First-principles data

rVV10 gives Al2Ge2H12N2 (No. 14) an effective mass of electrons of 0.93 mₑ.
HSE06+D3(BJ) gives ordered InTe0.25Se0.25S0.5 (No. 160) an effective mass of electrons of 0.13 mₑ.
HSE06+D3 predicts that CFN (No. 129) has an effective mass of electrons of 0.72 mₑ.
HSE predicts that BaHfN2O8 (No. 147) (remark: doubtful) has an effective mass of electrons of 3.08 mₑ.
r2SCAN+U gives AgCl6MnV (No. 163) an effective mass of electrons of 5.40 mₑ.
r²SCAN gives F4Pb (No. 15) an effective mass of electrons of 0.47 mₑ.
HSE predicts that ordered Ba0.5Sr0.5MgPH (No. 156) (1 + 1 superlattice) has an effective mass of electrons of 0.39 mₑ.
r2SCAN+rVV10 gives InKP2S7 (No. 5) an effective mass of electrons of 2.00 mₑ.
r2SCAN+rVV10 predicts that TlCaSbI6 (P312) has an effective mass of electrons of 0.70 mₑ.
r²SCAN predicts that LiO6Sc2Ta (No. 146) has an effective mass of electrons of 4.30 mₑ.
r2SCAN+rVV10 predicts that K2NiSb2 (Cmcm) has an effective mass of electrons of 0.20 mₑ.
r2SCAN+rVV10 predicts that LiSbSr (No. 62) has an effective mass of electrons of 0.43 mₑ.
r2SCAN+U predicts that In2MnO5 (No. 62) has an effective mass of electrons of 0.74 mₑ.
r2SCAN+rVV10 predicts that La7CoCl12 (R-3) has an effective mass of electrons of 12.00 mₑ.
r²SCAN predicts that HfK2O4Zn (No. 82) has an effective mass of electrons of 0.50 mₑ.
r2SCAN+rVV10 predicts that F4OOs (No. 19) has an effective mass of electrons of 11.00 mₑ.